Computed values

Sr2HfNbO6 (P2_1/c, #14) / r2SCAN+rVV10 / maximum magnetic moment on an individual atom 0.31 μ_B / magnetisation μ0M 0.00 T / magnitude of the spin polarization at the Fermi level 0.00 % / E(lowest non-FM order) − E(FM) -9 meV per magnetic atom
Ca6NbO8 (Fm-3m, #225), (100)-oriented surface, Ca2NbO4 termination above O and, on the other side, O termination above Ca4O2 / r2SCAN / mean surface excess energy per unit area 0.81 J m-2 / mean tensile surface stress averaged over in-plane directions 1.9 N/m
Ni7InP2 (I4/mmm, #139) / r2SCAN / abs. cross section per particle volume (small sphere in water, 400–700 nm) 20 μm²/μm³ / abs. cross section per particle volume (small sphere in water, 700–1350 nm) 4.6 μm²/μm³
ZnSc2SnN4 (I-4, #82), at the lattice parameters of ZnAl2SnN4 / r2SCAN+D3(BJ) / lowest zone-center optical phonon frequency (negative if imaginary) 141.2 cm-1 / orientationally averaged electronic relative permittivity εr,∞ 6.127 / long-wavelength refractive index n∞ averaged over polarisation directions 2.475 / double refraction (ne − no) -0.015
layered perovskite Sr2TiO4, (110)-oriented surface, a half layer of O termination above Sr2TiO2 / r2SCAN / specific surface energy 1.03 J m-2
Mn4RhS8 (C2/m, #12) / r2SCAN / slope of ln(magnetic moment) vs. ln(volume) 0.51 / inverse volume compressibility 56.4 GPa
Sr3Fe2SnO9 (P-3m1, #164) / r2SCAN+U / 450 nm reflectance 21 % / 550 nm reflectance 12 % / 633 nm reflectance 19 % / 650 nm reflectance 22 %
Ti5Pt4Ga (P4/mmm, #123) / r2SCAN (remark: metallic, and in good metals electrons carry most of the heat) / Pugh's ductility index (B/G) 1.92 / speed of sound (longitudinal) 5.16 km/s / sound velocity vT (shear mode) 2.86 km/s / average elastic wave velocity vm 3.19 km/s / Debye temperature θD 381 K / κL,min 0.98 W/mK